Computed values

According to r2SCAN, Ti2NbAu (space group P4/mmm) has an ε1 at 633 nm of -14 and an ε2 at 633 nm of 25.
According to DD-RSH-CAM, antisite selenium on the tungsten sublattice in WMoSe4 (space group P-6m2, no. 187) (remark: further charges may be stable) has an acceptor level (0/−1) above Ev of 0.97 eV and an acceptor level (0/−1) below Ec of 0.44 eV.
At the HSE06 level, the (110) surface plane of GdY15O24 (space group C2, no. 5) (top layer YO3, then 2 Y, from the bulk band edges) shows a surface ionization potential of 5.8 eV.
At the r2SCAN+rVV10 level, BiCdS2Cl (space group Pnma, no. 62) shows a formation energy per atom of -0.8 eV per atom.
According to r2SCAN, substitutional antimony paired with substitutional bismuth in silicon-I has a pairing energy (energy cost of separating the pair) for Bi_Si⁺¹ + Sb_Si⁺¹ ⇌ (Bi_Si-Sb_Si)⁺² of -0.49 eV.
According to r2SCAN+rVV10 with HSE06 band edges, a potassium-site vacancy in KLaS2 (potassium lanthanum sulfide) (space group R-3m, no. 166) (remark: further charges may be stable) has a photoluminescence linewidth at 300 K for recombination of a conduction-band electron with the defect in charge state 0 of 0.41 eV.
At the r2SCAN+rVV10 level, Sb3Te2 (space group R-3m, no. 166) shows an average volume per atom of 31 A^3/atom.
At the r2SCAN level, CaPtSi (space group P213, no. 198) shows a N(EF) of 0.18 per eV per atom.
According to r2SCAN, La3Ir2Ge4 (space group C2/m, no. 12) has a per-atom electron population of the occupied La(5d) states of 2.0, an occupied La 5d band center relative to the Fermi level of -2.47 eV, a per-atom electron population of the occupied La(4f) states of 0.2, an occupied La 4f band center relative to the Fermi level of -1.62 eV, a per-atom electron population of the occupied Ir(5d) states of 8.1 and an occupied Ir 5d band center relative to the Fermi level of -2.55 eV.
At the HSE06 with spin–orbit coupling level, valence-band holes in SrYScTe4 (space group P2/m, no. 10) shows a peak relaxation-time-normalized power factor at 300 K of 2.8 ×10¹⁰ W/(m K² s), a peak relaxation-time-normalized power factor at 600 K of 9.3 ×10¹⁰ W/(m K² s) and a peak relaxation-time-normalized power factor at 900 K of 17 ×10¹⁰ W/(m K² s).
According to HSE06, an indium dopant on a tin site in MgSn2O3 (space group Pnma, no. 62) (Wyckoff 4c, x = 0.27, y = 0.25, z = 0.5) (remark: further charges may be stable) has an acceptor level (0/−1) above Ev of 0.37 eV and an acceptor level (0/−1) below Ec of 1.25 eV.
At the r2SCAN+rVV10 level, RbPbBi (space group Imm2) shows an ε1 at 633 nm of -15 and an ε2 at 633 nm of 14.